DFT results

Within r²SCAN+rVV10 with HSE06 band edges, Ga on Ge's site in Cs2GeCl6 in Fm-3m is found to have a zero-phonon line (ZPL) for electron capture at q = 0 of 2.23 eV, a Franck-Condon shift dFC for capture of an electron by a center of charge 0 of 1.73 eV, a mean energy of the phonons coupled to electron capture by a center of charge 0 of 27 meV, a lower limit on the Huang–Rhys factor for electron capture by a center of charge 0 of 63.7 and a classical electron capture barrier for charge state 0 of 0.04 eV.